| Crystal | Symmetry | System | Functional | Lowest two-atom swap energy from a machine-learned potential (MLIP-relaxed cells, no DFT relaxation) [eV] | MLIP energy of the most stable alternative ordering relative to the crystal (smallest cells, or any cell if clearly below the crystal, relaxed with the MLIP but not DFT) [meV atom⁻¹] |
|---|---|---|---|---|---|
| Pt2ScY | Pmmn, No. 59 | pair: Sc Y | a learned potential | -0.08 | -22 |